DFT results

At the r2SCAN+rVV10 level, C$_{12}$H$_{30}$O$_{24}$Sm$_{2}$ (P$\bar{1}$) shows an enthalpy of formation of -1.13 eV/atom.

At the DFT (r2SCAN) level, HoTiGe (P4/nmm) (treated as non-magnetic) shows an enthalpy of formation of -0.78 eV/atom.

At the hybrid DFT (HSE06) level, VRe$_{2}$O$_{9}$ (Cmc2$_{1}$) shows an electronic dielectric constant of 3.33, an optical index n of 1.82, a linear birefringence of 0.121, a sub-bandgap reflectance of 0.085 and a clamped-ion polarisability of 18.6 Å³ per formula unit.

At the DFT-PBEsol level, rhombohedral Ca3SiO5 (R3m) (-2.4% biaxial strain in the (10-10) plane) (remark: without LO-TO splitting) shows a highest-frequency Γ mode without LO–TO splitting of 977 cm⁻¹.

According to r2SCAN with HSE06 band edges, Mo on Ca's site in Sr2CaMoO6 (P21/c) (remark: further charges may be stable) has a no-phonon line energy for hole trapping by the defect in charge state +3 of 2.87 eV, a reorganisation energy λ for hole capture by a centre of charge +3 of 0.83 eV, an average vibrational quantum for hole capture by a center of charge +3 of 75 meV, a lower-bound estimate of the Huang–Rhys parameter S for hole trapping in charge state +3 of 11.0, a ΔE$_{b}$ (classical, nonradiative hole capture, q = +3) of 1.26 eV and an E$_{em}$ (radiative h⁺ capture, initial charge +3) of 2.04 eV.

According to DFT (r2SCAN), Y2Sc2Sn2O (I4/mmm) has a Re(ε) at 633 nm of 8.2 and an ε″(633 nm) of 17.

According to r2SCAN+rVV10, Cs$_{2}$RbNbTe$_{4}$ (I$\bar{4}$2m) has a splitting of the top two valence bands of 0.00 eV.

At the DFT (r2SCAN) level, Nb$_{3}$VGa$_{2}$C$_{2}$ (P3m1) shows a logarithmic volume derivative of the magnetic moment of 18.6 and a K of 183 GPa.

According to DFT-PBEsol, B5PAs2Sb2 (Imm2) has a softest optical mode frequency at q = 0 (negative if unstable) of 96.74 cm⁻¹.

At the DFT (r2SCAN) level, the (20$\bar{2}$1) facet of HfN (hafnium(III) nitride) (P6$_{3}$/mmc) shows a surface formation energy of 2.22 J m-2.

At the r2SCAN+U level, Ag$_{3}$CrF$_{8}$ (C222) shows an electric field gradient V$_{zz}$ at Cr of 1.35 ×10²¹ V/m², a (V$_{xx}$ − V$_{yy}$)/V$_{zz}$ at the Cr site of 0.39, a Cr quadrupolar coupling magnitude of 4.89 MHz and a highest Cr NQR frequency of 2.51 MHz.

According to DFT (r2SCAN), a random alloy of IrAl0.233Sc0.767 (Pm-3m) has a mixing energy per atom (ΔE$_{mix}$) of 16.4 meV/atom, a mixing enthalpy interaction parameter of 0.183 eV per shared site, a ρ of 12.25 g cm⁻³ and a unit-cell volume increase over the Vegard value of 0.0 %.

At the r2SCAN with HSE06 band edges level, C on N's site in Ca3Ga2N4 (C2/c) (site 8f at 0.12 0.33 0.02) shows an acceptor ionization energy (0/-) of 1.14 eV and a (0/-) charge transition level below the CBM of 2.04 eV.

According to DFT (r2SCAN), YRuGeSi (P2$_{1}$/m) has a per-atom electron population of the occupied Y(4d) states of 2.1, an Y 4d-band center vs. E$_{F}$ (occupied states) of -2.67 eV, a per-atom electron population of the occupied Ru(4d) states of 7.6, a Ru 4d-band center vs. E$_{F}$ (occupied states) of -2.96 eV, a per-atom electron population of the occupied Ge(4s) states of 1.3 and a Ge 4s-band center vs. E$_{F}$ (occupied states) of -9.19 eV.

According to r2SCAN with HSE06 band edges, N on Se's site in Mg2SeS (R-3m) (remark: further charges may be stable) has a number of unpaired electrons per defect of charge 0 of 1 and a number of unpaired electrons per defect of charge -1 of 0.00.

According to r2SCAN+U, Np2O5 (P2/c) has an absolute value of the spin moment μ$_{S}$ at the Np site (SOC included) of 1.56 μB and a total spin magnetic moment with spin-orbit coupling of 3.78 μB per formula unit.